* Ru$_{5}$Ti$_{4}$Y (space group P4/mmm): DFT-r2SCAN mean imaginary part of the interband dielectric function from 800 to 2500 nm 24
* SiTe$_{5}$Zr$_{4}$ (space group C2/m): r²SCAN+rVV10 mean imaginary part of the interband dielectric function from 800 to 2500 nm 14
* EuHgSn (space group P6$_{3}$mc): DFT-r2SCAN mean imaginary part of the interband dielectric function from 800 to 2500 nm 21
* AgMgSnZr (space group Pmmm): DFT-r2SCAN mean imaginary part of the interband dielectric function from 800 to 2500 nm 18
* La$_{2}$Pd$_{5}$Zn (space group I4mm): DFT-r2SCAN mean imaginary part of the interband dielectric function from 800 to 2500 nm 33
* IrNi$_{2}$W (space group Pmmn): DFT-r2SCAN mean imaginary part of the interband dielectric function from 800 to 2500 nm 45
* AgBa$_{2}$Cu$_{3}$Sb$_{4}$ (space group P$\bar{4}$m2): r²SCAN+rVV10 mean imaginary part of the interband dielectric function from 800 to 2500 nm 15
* ZrTa2Ir9 (space group P4/mmm): DFT-r2SCAN mean imaginary part of the interband dielectric function from 800 to 2500 nm 28